First-principles data

Compound	Symmetry	Case	Theory	Remark	Result
double perovskite Ba2ScSbO6	-	point defect K_Ba	DD-RSH-CAM	further charges may be stable	trap level Et − Ev (0/-1) 1.20 eV; trap depth Ec − Et (0/-1) 5.64 eV
K2HfH6	P-62m	Nb on Hf's site	DD-RSH-CAM	-	trap level Et − Ev (+1/0) 4.52 eV; trap depth Ec − Et (+1/0) 1.61 eV; trap level Et − Ev (0/-1) 4.84 eV; trap depth Ec − Et (0/-1) 1.29 eV
a-Hf2Si2N2O5	-	point defect Ga_Si, ⟨…⟩ over sites	HSE06	this method failed its lab check in oxides; a learned potential made the glass	trap level Et − Ev (-1/-3) 3.92 eV; trap depth Ec − Et (-1/-3) 0.47 eV
CoSbS3	Pnma	point defect v_Co	r2SCAN with HSE06 band edges	further charges may be stable	trap level Et − Ev (+2/0) 0.16 eV; trap depth Ec − Et (+2/0) 0.90 eV; trap level Et − Ev (0/-1) 0.36 eV; trap depth Ec − Et (0/-1) 0.70 eV; trap level Et − Ev (-1/-3) 0.66 eV; trap depth Ec − Et (-1/-3) 0.40 eV